DFT results

Q: What does HSE06 hybrid DFT give for Sr2SnI3 (P-3m1)?
A: The calculated least direct gap is 0.63 eV and the calculated band gap with spin-orbit coupling is 0.55 eV.

Task: estimate the HSE06 hybrid DFT result for CsCr(CO3)2 (R-3).
Answer: calculated least direct gap 4.75 eV

Task: estimate the r2SCAN meta-GGA result for TaTeO5 (P1, no. 1).
Answer: calculated least direct gap 2.64 eV and calculated band gap with spin-orbit coupling 2.56 eV

Q: What does HSE06 hybrid DFT give for CaGdAgS3 (C2/m, no. 12)?
A: The calculated least direct gap is 1.58 eV.

Q: What does HSE06 hybrid DFT give for CsKPtTe2Se (P-1)?
A: The calculated least direct gap is 1.61 eV and the calculated band gap with spin-orbit coupling is 1.56 eV.

Task: estimate the HSE06 hybrid DFT result for MnPtO4 (Cmmm, no. 65).
Answer: calculated least direct gap 0.96 eV

Task: estimate the HSE06 hybrid DFT result for Sr5(BO3)3Cl (C222_1, no. 20).
Answer: calculated least direct gap 5.78 eV and calculated band gap with spin-orbit coupling 5.66 eV

Q: What does HSE06 hybrid DFT give for C9H10EuN3O9 (P-1)?
A: The calculated least direct gap is 2.42 eV.